Calculated properties

Compound & Symmetry & Functional & Remark & Result \\
\hline
Ca2CoO3 & Immm & r²SCAN & - & cell volume 146.6 Å³; number of atoms in the cell 12 \\
Nb$_2$Ni$_3$ & No. 12 & r²SCAN & - & cell volume (Z = 2) 134.3 Å³; volume per atom 13.43 Å³ \\
Ti$_2$CoNiPt$_2$Al$_2$ & No. 115 & r²SCAN & - & cell volume 111.4 Å³; number of formula units Z 1 \\
SrMgGa$_4$ & No. 187 & LDA & - & cell volume (Z = 1) 119.9 Å³ \\
YAgO2 & P21/c & r²SCAN & - & cell volume (Z = 4) 231.8 Å³ \\
α-zirconium & No. 194 & PBEsol & - & cell volume 44.96 Å³; number of atoms in the cell 2; volume per atom 22.48 Å³ \\
Zr$_4$V$_4$SnGe$_3$ & No. 107 & r²SCAN & - & cell volume 421.0 Å³; number of formula units Z 2 \\
Cr3VO8 & Immm & r2SCAN+U & - & cell volume 230.6 Å³; number of formula units Z 2 \\
YScRuPd & No. 216 & r²SCAN & - & cell volume (Z = 4) 298.2 Å³ \\
Ca$_6$Ni$_3$Pd$_2$Rh & No. 71 & PET-OMat-S (machine-learned potential) & - & cell volume 497.4 Å³; number of atoms in the cell 24 \\
CsNaF$_2$ & No. 123 & PBEsol & - & cell volume 86.67 Å³; number of formula units Z 1 \\
CdO & Fm-3m & MS-B86bl & - & cell volume 108.3 Å³; number of atoms in the cell 8 \\
CsMgInBr$_2$Cl$_4$ & No. 5 & PBEsol & - & cell volume (Z = 2) 597.5 Å³ \\
PbSe2 & Pa-3 & r²SCAN & - & cell volume (12 atoms) 377.6 Å³ \\
La$_3$Mg$_2$Ag$_3$In & No. 38 & r²SCAN & - & cell volume (Z = 2) 469.1 Å³ \\
BaAu$_2$O$_2$ & No. 141 & PBEsol & - & cell volume (Z = 4) 370.6 Å³ \\
Ca$_4$La$_4$Sb$_3$As & No. 38 & MACE-MPA-0 (machine-learned potential) & - & cell volume (24 atoms) 739.8 Å³ \\
Pr$_3$Si$_2$S$_8$I & No. 15 & r2SCAN+rVV10 & - & cell volume (Z = 4) 1350 Å³ \\
Sr$_2$TeBr$_2$ & No. 164 & r²SCAN & - & cell volume 184.6 Å³; number of atoms in the cell 5 \\
KAuS & No. 63 & PET-OMat-S (machine-learned potential) & doubtful: it relaxed to a cell whose proportions differ from the given one's by over 8% & cell volume (Z = 4) 359.8 Å³ \\
Eu$_2$STe & No. 123 & PBE & doubtful & cell volume 121.5 Å³; number of formula units Z 1 \\
LaGaAsBi & No. 20 & PET-OMat-S (machine-learned potential) & - & cell volume 433.3 Å³; number of formula units Z 4 \\
ScNi3Si2 & C2/m & r²SCAN & - & cell volume (Z = 6) 468.0 Å³ \\
PtPd$_2$ & No. 63 & PBE & - & cell volume 184.2 Å³; number of atoms in the cell 12 \\